Crystal  Symmetry  Method  Result
Fe₄Ni₅  I4/mmm  r2SCAN  unit cell volume 201.4 Å³; number of formula units Z 2
Nb3Ni  Pm-3n  TM  cell volume 128.8 Å³; number of formula units Z 2